DFT results

We ran r2SCAN+rVV10 on PtGeSe4 in C2/m, monoclinic (at 600 K) and found that its median free path (heat carriers) is 30 nm, its median speed (heat carriers) is 2.3 km/s and its median lifetime (heat carriers) is 11 ps.